compound & symmetry & method & lightness (L*) & redness (a*) & b* value & metric chroma C*_ab \\
\hline
PtTe2Se2 & C2/m & r2SCAN+rVV10 & 74 & 1 & 5 & 5 \\
MnGa & I41/amd & DFT (r2SCAN) & 79 & 1 & 5 & 5 \\
Y2Ir3Si4 (yttrium iridium silicide) & Cmce & DFT (r2SCAN) & 72 & 1 & 4 & 4 \\
BaPd5Al2 & Immm & DFT (r2SCAN) & 79 & 4 & -1 & 4 \\
Y4RhZn3 & P4/mmm & DFT (r2SCAN) & 73 & 4 & 2 & 4 \\
VPt5Ge & P4/mmm & DFT (r2SCAN) & 83 & -1 & -1 & 2 \\
SnSbTeSe2 & P2_1/m & r2SCAN+rVV10 & 73 & 1 & -5 & 5 \\
TiNiRhSn intermetallic & I-4m2 & DFT (r2SCAN) & 76 & 0.00 & -1 & 1 \\
AgZnGa2 & P4/mmm & DFT (r2SCAN) & 92 & -2 & -3 & 4 \\
SrY2Al9 intermetallic & R-3m & DFT (r2SCAN) & 84 & 3 & 1 & 3 \\
Y2Zn15Al2 intermetallic & R-3m & DFT (r2SCAN) & 84 & 1 & -4 & 4 \\
BaScAu2Sb2 (barium scandium gold antimonide) & P-3m1 & r2SCAN+rVV10 & 74 & 2 & 4 & 4 \\
InGa6Al intermetallic & P4/mmm & DFT (r2SCAN) & 97 & 0.00 & 0.00 & 0.00 \\
WNi4Ir & F-43m & DFT (r2SCAN) & 86 & -1 & 3 & 3 \\
Y10RuAl3 intermetallic & P6_3/mmc & DFT (r2SCAN) & 79 & -3 & 0.00 & 3 \\
SrCaZn2In2 intermetallic & P-3m1 & DFT (r2SCAN) & 83 & -2 & 15 & 15 \\